Calculated properties

| crystal | space group | theory | remark | result |
|---|---|---|---|---|
| CaSe (calcium selenide) | P6_3/mmc | MS1 | - | unit cell volume (Z = 2) 131.4 Å³ |
| Rb3Na3As2 | R-3m | HSE06 | - | unit cell volume (hexagonal axes) 906.2 Å³; number of formula units Z 3 |
| LaSc4 | I4/mmm | PBEsol | - | unit cell volume (10 atoms) 256.6 Å³ |
| YSiGeNbS8 | I-4m2 | MACE-MPA-0 (machine-learned potential) | - | unit cell volume 539.4 Å³; number of formula units Z 2 |
| Mo3ReS4Se4 | P3m1 | GFN1-xTB (tight binding) | doubtful: it relaxed to a cell whose proportions differ from the given one's by over 8% | unit cell volume 224.4 Å³; number of formula units Z 1 |
| MoRuRhSi | I4/mmm | AM05 | - | unit cell volume (Z = 4) 211.6 Å³ |
| Ti2RuAl | P3m1 | r2SCAN | - | unit cell volume (4 atoms) 62.94 Å³ |
| Bi8AuSc7(BO3)16 | P-1 | r²SCANh | - | unit cell volume (80 atoms) 913.6 Å³ |
| La2FeAlO6 | Fm-3m | PBEsol | - | unit cell volume 428.5 Å³; number of atoms in the cell 40; volume per atom 10.71 Å³ |
| C16H24Br4CuN2 | C2 | HSE06+D3 | - | unit cell volume (94 atoms) 1067 Å³ |
| Ag2MnSnS4 | I-42m | MACE-MPA-0 (machine-learned potential) | - | unit cell volume (Z = 2) 382.4 Å³ |
| Os8Al9 | I4/mmm | r2SCAN | - | unit cell volume 459.7 Å³; number of formula units Z 2 |
| Sc2CoNiZn2 | C2/m | PBEsol | - | unit cell volume 173.3 Å³; number of formula units Z 2 |
| NbWTi2C4 | C2/m | PBEsol | - | unit cell volume 163.9 Å³; number of formula units Z 2 |
| AlB3P4 | R3m | SevenNet-0 (machine-learned potential) | - | unit cell volume (hexagonal axes, Z = 3) 324.0 Å³ |
| Sc2AuAl | Amm2 | r2SCAN | - | unit cell volume (8 atoms) 161.0 Å³; volume per atom 20.13 Å³ |
| SnS2 (tin disulfide) | Fd-3m | PBE+D3(BJ) | - | unit cell volume 1119 Å³; number of formula units Z 16 |
| LuHfN2 | R-3m | r2SCAN | - | unit cell volume (hexagonal axes) 147.8 Å³; number of formula units Z 3; volume per atom 12.32 Å³ |
| Mg4AgPd3Sb4 | P-43m | PBEsol | - | unit cell volume (12 atoms) 251.9 Å³ |
| TaW2Co12 | I4/m | PET-OMat-S (machine-learned potential) | - | unit cell volume (30 atoms) 351.0 Å³; volume per atom 11.70 Å³ |
| AgBi3O6 | P2/m | r2SCAN | - | unit cell volume 153.1 Å³; number of atoms in the cell 10 |
| Hf3C2Te | P6_3/mmc | r²SCAN+rVV10 | - | unit cell volume 187.4 Å³; number of formula units Z 2 |
| Ti2SeS2Te | P3m1 | PBE+D3(BJ) | - | unit cell volume (6 atoms) 125.0 Å³ |
| TaNb2N3 | P-6m2 | PET-OMat-S (machine-learned potential) | - | unit cell volume 66.31 Å³; number of formula units Z 1; volume per atom 11.05 Å³ |
| UAs (uranium arsenide) | Pm-3m | LDA | - | unit cell volume (2 atoms) 39.72 Å³; volume per atom 19.86 Å³ |
| Hf2PtSi2 | Immm | SevenNet-0 (machine-learned potential) | - | unit cell volume 167.5 Å³; number of atoms in the cell 10 |
| Sc3Pd5 | Cmmm | r2SCAN | - | unit cell volume (16 atoms) 268.3 Å³ |
| K3TiO3(NH2) | P-1 | r2SCAN | - | unit cell volume (20 atoms) 307.4 Å³ |
| Sr2Mg4Pt2SnPb | Amm2 | r²SCAN+SOC | - | unit cell volume (Z = 2) 497.6 Å³ |
| B2AsSb | R3m | PBEsol | - | unit cell volume (hexagonal axes) 376.5 Å³; number of atoms in the cell 24 |
| KLiCdSe2 | P3m1 | r2SCAN | - | unit cell volume 131.5 Å³; number of atoms in the cell 5 |
| ErMg8 | P3m1 | r2SCAN | - | unit cell volume (36 atoms) 853.9 Å³ |